Calculated properties

ordered Hf$_{0.5}$Zr$_{0.5}$Se$_{0.5}$S$_{2.5}$ (Pm, monoclinic) was studied in HSE06 hybrid DFT, where its calculated bandgap equals 1.8 eV.
thorium mononitride (100) deposited on bismuth telluride (0001) was studied in r²SCAN+rVV10 (remark: this method failed a lab check: work of separation), where its work of separation equals 1.13 J/m².
Within r²SCAN+U, KLiUBr$_{6}$ (P-31c, trigonal) is found to have a V/N of 35 Å³ per atom.
Li$_{2}$VO$_{2}$Cl (C2/m, monoclinic) (temperature: 300) was studied in Boltzmann equation in r²SCAN+U (remark: without scattering by spins), where its average lattice thermal conductivity at 300 K from the Boltzmann transport equation with r2SCAN+U equals 4.33 W/(m K), its lattice thermal conductivity κ$_{l}$ along the lowest-conductivity direction, calculated with r²SCAN+U at 300 K equals 3.00 W/(m K) and its κ$_{lat}$ anisotropy (most conductive over least conductive direction) at T = 300 K calculated with r2SCAN+U equals 1.7.
Within r2SCAN meta-GGA, Y$_{6}$SiP$_{2}$S$_{3}$ (C2/m, monoclinic) is found to have a mean imaginary dielectric constant ε₂ due to interband transitions at wavelengths of 800 to 2500 nm of 2.2.
Within r²SCAN0, CuGeF$_{4}$ (C2/c, monoclinic) (9 GPa) is found to have a total magnetic moment per atom of 0.2 Bohr magnetons per atom.
Holes in Ag2GeTeS2 (Imm2) was studied in HSE06+SOC, where its Seebeck coefficient α for a doping density of 1e+18/cm³ at 900 K equals 568 μV/K, its Seebeck coefficient α for a doping density of 1e+19/cm³ at 900 K equals 410 μV/K, its Seebeck coefficient α for a doping density of 1e+20/cm³ at 900 K equals 226 μV/K and its Seebeck coefficient α for a doping density of 1e+21/cm³ at 900 K equals 100 μV/K.
BaMn$_{2}$NP (Cmcm, orthorhombic) (10 GPa) was studied in PBEsol+DMFT (remark: not the ground state), where its largest long-lived d-shell local moment in the paramagnetic state equals 1.479 μ_B, its largest instantaneous d-electron local moment equals 2.454 μ_B and its mass enhancement m*/m equals 3.128.
Nb$_{2}$Mo$_{2}$CN$_{3}$ (P3m1, trigonal) (+1.2% uniaxial deformation along [0001]) was studied in GGA-PBEsol, where its V/N equals 10 Å³ per atom.
TaSbO$_{4}$ (Pnna, orthorhombic) was studied in r²SCANh, where its ΔH$_{f}$ equals -2.4 eV/atom.
Within r²SCAN with HSE06 band edges, N on S's site in stannite CuZn2InS4 (I-42m) (remark: further charges may be stable) is found to have a FWHM at 300 K of the luminescence from electron capture by a centre of charge 0 of 0.25 eV.
Negative charge carriers (e⁻) in Sb$_{2}$Te$_{2}$S (R-3m, rhombohedral) was studied in r²SCAN+SOC (remark: The undoped crystal's own electrons and holes change the coefficient by 10 μV/K or more up to 10¹⁸ per cm³ at 300 K, up to 10¹⁹ at 600 K and up to 10¹⁹ at 900 K, and the second set's often at heavier doping and lower temperature too. Those values hang on the gap, and on giving electrons and holes the same relaxation time. r2SCAN usually makes a gap too narrow. HSE06 gives these bands a gap of 0.15 eV), where its Seebeck coefficient α for a doping density of 1e+18/cm³ at 300 K equals -154 μV/K, its Seebeck coefficient α for a doping density of 1e+19/cm³ at 300 K equals -95 μV/K and its Seebeck coefficient α for a doping density of 1e+20/cm³ at 300 K equals -53 μV/K.
A dilute In impurity in La$_{3}$HfBi$_{5}$ (P6$_{3}$/mcm, hexagonal) was studied in r²SCAN+rVV10 (remark: it replaces Bi), where its solution enthalpy at the solid solubility limit equals 0.67 eV and its volume change equals -2.6 Å³ per solute atom.
Within r2SCAN meta-GGA, Sr2Ir5B4 (Fmmm) is found to have a compression modulus of 193 GPa.
NbV$_{3}$O$_{8}$ (Cm, monoclinic) was studied in Boltzmann equation in r²SCAN+U, where its wave-like tunneling fraction of the lattice thermal conductivity at 300 K from the Boltzmann transport equation with r2SCAN+U equals 6.26 % and its mean fractional linewidth ⟨Γ/ω⟩ at T = 300 K from the r2SCAN+U phonon Boltzmann equation equals 2.12 %.
Mg$_{2}$AgIn$_{2}$ (Amm2, orthorhombic) was studied in r2SCAN meta-GGA, where its V/N equals 22 Å³ per atom.
LaSnTe$_{3}$ (P-31m, trigonal) was studied in rev-vdW-DF2, where its V/N equals 38 Å³ per atom.
ordered Ba$_{0.5}$Sr$_{0.5}$ScS$_{3}$ (Cm, monoclinic) was studied in GGA-PBEsol, where its V/N equals 25 Å³ per atom.
Within r²SCAN+U, the (0 1 0) face of Sr$_{2}$FeTaO$_{6}$ (P2$_{1}$/c, monoclinic) (outermost layer a half layer of O, subsurface a half layer of O and Sr$_{2}$FeTaO$_{2}$) is found to have an O surface-atom displacement along the outward normal, referenced to the slab center of -0.14 Å.
NbSi$_{3}$C$_{4}$ (R3m, rhombohedral) was studied in GFN1-xTB (tight binding), where its V/N equals 12 Å³ per atom.
C8H18O12U (P-1) was studied in HSE06 hybrid DFT, where its calculated smallest valence-to-conduction band separation at the same k-point equals 4.58 eV, its calculated E$_{gap}$ with SO coupling equals 4.41 eV and its calculated direct band gap with SOC equals 4.41 eV.
TiSi$_{2}$C$_{3}$ (Pmm2, orthorhombic) was studied in HSE06 hybrid DFT, where its density ρ equals 3.474 g/cm3, its mean nearest-neighbor separation equals 1.911 Å, its unit-cell parameter a equals 3.137 Å, its lattice parameter b equals 9.473 Å, its lattice parameter c equals 4.506 Å and its mean distance d$_{avg}$ of the 4 nearest atoms from the Ti site equals 2.010 Å.
alpha-krypton difluoride was studied in r²SCAN+rVV10, where its distance to the convex hull equals 0.0 meV/atom, its E$_{coh}$ per atom equals 0.75 eV/atom and its density ρ equals 3.84 g/cm3. In the lab, KrF2 (solid) shows a density of 3.24 g/cm³ (tetragonal, calculated from lattice constants, X-ray).
Within HSE06 hybrid DFT, Pb(NH3)2Br2 (C2/m) is found to have a calculated bandgap of 4.0 eV.